First-principles data

| compound | space group | method | result |
|---|---|---|---|
| ZrWSe₃Te | #156 | vdW-DF | volume of the conventional unit cell (6 atoms) 162.6 Å³ |
| Sc₂GeSb₂Te₇ | #164 | SCAN+rVV10 | volume of the conventional unit cell 369.2 Å³; number of atoms in the cell 12 |
| cinnabar cadmium(II) telluride | #152 | B1WC | volume of the conventional unit cell 180.4 Å³; number of formula units Z 3 |
| Lu₂Ru₃Pt | #166 | PBEsol | volume of the conventional unit cell (hexagonal axes, 18 atoms) 304.7 Å³ |
| InGaS₂ | #23 | MACE-MPA-0 (machine-learned potential) | volume of the conventional unit cell 388.5 Å³; number of formula units Z 4; volume per atom 24.28 Å³ |
| Tl₂Te₅ | #87 | r²SCAN | volume of the conventional unit cell (14 atoms) 514.0 Å³; volume per atom 36.72 Å³ |
| KDyO₂ | #166 | PBEsol | volume of the conventional unit cell (hexagonal axes, Z = 3) 189.3 Å³ |
| Fe₄Co₉Al₃ | #221 | OFR2 | volume of the conventional unit cell (16 atoms) 178.9 Å³; volume per atom 11.18 Å³ |
| AuAg | #51 | BEEF-vdW | volume of the conventional unit cell 74.42 Å³; number of atoms in the cell 4 |
| Cr₂S₂Cl | #62 | r2SCAN+rVV10 | volume of the conventional unit cell 368.8 Å³; number of formula units Z 4 |
| AgCu₂Sn | #216 | LDA | volume of the conventional unit cell (Z = 4) 239.4 Å³ |
| LaY2TaO7 | Cmcm | r²SCAN | volume of the conventional unit cell 605.9 Å³; number of formula units Z 4 |
| SrCd(CN₂)₂ | #166 | HSE06 | volume of the conventional unit cell (hexagonal axes) 364.6 Å³; number of atoms in the cell 24; volume per atom 15.19 Å³ |
| Na3Ba4O2 | P42/mnm | r²SCAN | volume of the conventional unit cell (18 atoms) 758.3 Å³; volume per atom 42.13 Å³ |
| RuAg₄Cu₅ | #156 | PBEsol | volume of the conventional unit cell (Z = 1) 138.6 Å³ |
| BaSrZnBi2 | Cmc21 | r²SCAN | volume of the conventional unit cell (20 atoms) 715.9 Å³ |
| K₂CaTiSe₄ | #10 | PET-MAD-S 1.6 (machine-learned potential) | volume of the conventional unit cell (8 atoms) 214.3 Å³ |
| AgAlSn | I4mm | MACE-MPA-0 (machine-learned potential) | volume of the conventional unit cell 124.7 Å³; number of atoms in the cell 6 |
| Ti₂Ag₅B₂ | #164 | r²SCAN | volume of the conventional unit cell 263.3 Å³; number of formula units Z 2 |
| GeSi₈C | #160 | PET-OMAD-S (machine-learned potential) | volume of the conventional unit cell (hexagonal axes, 30 atoms) 545.9 Å³; volume per atom 18.20 Å³ |
| InGa₂NAsP | #6 | SevenNet-0 (machine-learned potential) | volume of the conventional unit cell 242.2 Å³; number of formula units Z 2 |
| carborundum (SiC) | #51 | PBE | volume of the conventional unit cell (8 atoms) 88.26 Å³ |
| LaBrClI | P-1 | PBEsol | volume of the conventional unit cell 492.5 Å³; number of formula units Z 4 |
| barium aluminum oxide (BaAl₂O₄) | #88 | HSE06 | volume of the conventional unit cell (28 atoms) 367.1 Å³; volume per atom 13.11 Å³ |
| Ce3Sn | Pm-3m | PBE | volume of the conventional unit cell (4 atoms) 111.0 Å³ |
| trilithium borate (Li₃BO₃) | #14 | r2SCAN0 | volume of the conventional unit cell 236.0 Å³; number of formula units Z 4; volume per atom 8.430 Å³ |
| CoAg₃Cu₂ | #156 | PBEsol | volume of the conventional unit cell (6 atoms) 84.05 Å³ |
| LaY₃O₆ | #8 | PBEsol | volume of the conventional unit cell 278.7 Å³; number of atoms in the cell 20 |
| ScRuGa2 | Fm-3m | r2SCAN+SOC | volume of the conventional unit cell (Z = 4) 244.4 Å³ |
| BaSrSn2S6 | Amm2 | PBEsol+D3(BJ) | volume of the conventional unit cell 445.0 Å³; number of formula units Z 2 |
| In₂GaPAs₂ | #44 | revPBE | volume of the conventional unit cell 330.7 Å³; number of atoms in the cell 12 |
| CdAl₂B₃ | #164 | r²SCAN | volume of the conventional unit cell 138.0 Å³; number of atoms in the cell 12 |